Within DFT-r2SCAN, CuAuNa2Se2 in C2/m, No. 12 is found to have a unit cell volume (Z = 2) of 304.1 Å³.
ZnNiBa2 in R3m, No. 160 was studied in PET-OMat-S (machine-learned potential), where its unit cell volume (hexagonal axes, 12 atoms) equals 437.1 Å³ and its volume per atom equals 36.43 Å³.
Within DFT-r2SCAN, GaNi3Pr2 in Imm2, No. 44 is found to have a unit cell volume of 234.4 Å³, a number of atoms in the cell of 12 and a volume per atom of 19.53 Å³.
Within HISS, RhRu in Pmmn, No. 59 is found to have a unit cell volume (Z = 2) of 52.80 Å³.
ZnLi6O4 in P42/nmc, No. 137 was studied in DFT-r2SCAN, where its unit cell volume (22 atoms) equals 195.6 Å³ and its volume per atom equals 8.890 Å³.
AlFe2Ti in P4/mmm, No. 123 was studied in DFT-PBEsol, where its unit cell volume equals 47.88 Å³, its number of formula units Z equals 1 and its volume per atom equals 11.97 Å³.
Within MACE-MPA-0 (machine-learned potential), Y3MgC in Pm-3m, No. 221 is found to have a unit cell volume of 122.6 Å³, a number of atoms in the cell of 5 and a volume per atom of 24.52 Å³.
Within DFT-r2SCAN, titanium(IV) oxide in P6222, No. 180 is found to have a unit cell volume of 178.1 Å³, a number of atoms in the cell of 9 and a volume per atom of 19.79 Å³.
Within DFT-r2SCAN, Ca2AlNbO6 in P21/c is found to have a unit cell volume of 221.2 Å³ and a number of atoms in the cell of 20.
Within DFT-PBEsol, Al2Mg3N4 in C2/c, No. 15 is found to have a unit cell volume (Z = 4) of 388.8 Å³ and a volume per atom of 10.80 Å³.
BiIn2SbSe4 in P2/m, No. 10 was studied in DFT-PBEsol, where its unit cell volume (Z = 1) equals 214.0 Å³ and its volume per atom equals 26.75 Å³.
CoCs2Se2 in Ibam, No. 72 was studied in MACE-MPA-0 (machine-learned potential) (remark: not the ground state), where its unit cell volume (20 atoms) equals 729.2 Å³.
Pd2CoTi in P4mm, No. 99 was studied in DFT-PBEsol, where its unit cell volume (Z = 3) equals 160.6 Å³.
Within r2SCAN+rVV10, Al3Ir8Mg4Si in Pm-3m, No. 221 is found to have a unit cell volume of 218.1 Å³, a number of atoms in the cell of 16 and a volume per atom of 13.63 Å³.
Mo5Ta3 in R32, No. 155 was studied in MACE-MPA-0 (machine-learned potential), where its unit cell volume (hexagonal axes) equals 401.3 Å³ and its number of formula units Z equals 3.
Within DFT-r2SCAN, K2AgAl3F12 in R-3m is found to have a unit cell volume (hexagonal axes, Z = 3) of 727.9 Å³.
Within DFT-PBEsol, IrCs4S4 in C2/m, No. 12 (remark: not the ground state) is found to have a unit cell volume of 616.3 Å³ and a number of atoms in the cell of 18.
SrPb2BaO4 in Cmmm, No. 65 was studied in DFT-r2SCAN, where its unit cell volume equals 293.8 Å³ and its number of formula units Z equals 2.
Within EAM (force field), CoNi7 in Cmmm is found to have a unit cell volume (16 atoms) of 174.9 Å³ and a volume per atom of 10.93 Å³.
Ga2SbBi in P-4m2, No. 115 was studied in DFT-r2SCAN, where its unit cell volume equals 121.6 Å³ and its number of atoms in the cell equals 4.
NpP in Fm-3m was studied in DFT-PBEsol, where its unit cell volume equals 168.5 Å³ and its number of atoms in the cell equals 8.
Within DFT-r2SCAN, AlB2P3O12 in C2, No. 5 is found to have a unit cell volume (Z = 2) of 376.6 Å³.
Within DFT-PBEsol, Ti2Hf in C2/m, No. 12 is found to have a unit cell volume of 220.4 Å³ and a number of atoms in the cell of 12.
manganous chloride in Pn-3m, No. 224 was studied in r2SCAN+U, where its unit cell volume equals 163.3 Å³ and its number of atoms in the cell equals 6.